DFT results

According to HSE03, Ta2PdAuAl2 (No. 12) has a conventional cell volume (12 atoms) of 190.2 Å³ and a volume per atom of 15.85 Å³.
At the r²SCAN level, AgMo4O6F14 (No. 2) shows a volume of the unit cell of 385.0 Å³ and a number of formula units Z of 1.